Formula	Symmetry	Functional	Remark	Result	measured
PtHf₃C	Cmcm	r2SCAN	-	formation enthalpy -0.99 eV per atom	-
Ga₂MgGeO₆	C2/c	r2SCAN	-	phonon cutoff frequency 869 cm⁻¹; highest zone-center longitudinal optical phonon frequency 869 cm⁻¹; average phonon frequency ⟨ω⟩ 391 cm⁻¹; Debye temperature θD from the average phonon frequency 750 K; widest gap in the phonon density of states 98 cm⁻¹; ZPVE 72.7 meV/atom	-
AlAgMgSc	F4̄3m	r2SCAN	-	DOS at EF 0.35 per eV per atom	-
GaCuGeTe₄	I4̄	HSE06	-	calculated E_gap 1.04 eV	-
TaCa₆O₈	Fm3̄m	r2SCAN	metallic, and in good metals electrons carry most of the heat	ratio of bulk modulus to shear modulus 1.51; longitudinal wave velocity 6.95 km s⁻¹; shear wave velocity 4.12 km s⁻¹; average sound velocity 4.56 km s⁻¹; θD 561 K; minimum phonon thermal conductivity 1.4 W/mK	-
GaMn₄GeC₂	P6̄m2	r2SCAN	-	ρλ product along the least favorable axis 40.1 ×10⁻¹⁶ Ω m²; transport spin polarisation 55 %	-
CoF₃ (cobalt trifluoride)	I4/mcm	r2SCAN+U	-	energy above the convex hull 18 meV/atom; density ρ 3.49 g/cm³	CoF3 (phase not stated): density = 3.88 g/cm³ (hexagonal crystals)
AlCoFe₆	Cmmm	r2SCAN	-	3d-projected local density of states at the Fermi level per eV per iron atom 0.37; 3d-projected local density of states at the Fermi level per eV per cobalt atom 0.12; 3p-projected local density of states at the Fermi level per eV per aluminum atom 0.23	-